First-principles data

We ran hybrid DFT (HSE06) on SbPO2Cl6 [P2_1/c] and found that its computed band gap is 3.75 eV.
We ran r2SCAN+rVV10 on La2MgZnTe5 [Cmc2_1] and found that its magnitude of the Zn quadrupole coupling constant is 11.0 MHz and its frequency of the uppermost Zn NQR line is 3.28 MHz.
When a rhombohedral RbLaS2(10-14)/cubic PbSe(100) stack is calculated with r2SCAN+rVV10, the work of separation per unit area is 0.783 J/m², the minimum atom–atom distance between film and substrate is 2.87 Å and the interfacial dipole energy is -1.12 eV.
We ran hybrid DFT (HSE06) on SrAu2SnS4 [I222] and found that its computed band gap is 1.85 eV.
We ran r2SCAN+rVV10 on Sr2Pd3InSb4 [P-4m2] and found that its avg. Bader charge (Sr) is 1.43 e, its avg. Bader charge (Pd) is -0.69 e, its avg. Bader charge (In) is 0.41 e and its avg. Bader charge (Sb) is -0.30 e.
When C on O's site next to Ti on Zr's site in monoclinic ZrO2 [P21/c] is calculated with DFT (r2SCAN), the pair binding energy (C_O^{+2} + Ti_Zr^{0} -> (C_O-Ti_Zr)^{+2}, energy released on pairing) is 1.38 eV and the pair binding energy (C_O^{-2} + Ti_Zr^{0} -> (C_O-Ti_Zr)^{-2}, energy released on pairing) is 0.51 eV.
We ran DFT (r2SCAN) on Pt2MnSi [Cmcm] and found that its DOS at the Fermi level is 0.23 per eV per atom.
When the Be-Te pair (Be_Ga–Te_As) in GaAs is calculated with DFT (r2SCAN), the pair binding energy (Be_Ga^{-1} + Te_As^{+1} -> (Be_Ga-Te_As)^{0}, energy released on pairing) is 0.47 eV.